First-principles data

Sn₂Ni₉Sb (I4/mmm); r2SCAN; DOS near EF (about ±0.4 eV): 0.839 states/eV per atom
InAl3As3P (Amm2); HSE06; volume per atom: 23.5 Å3/atom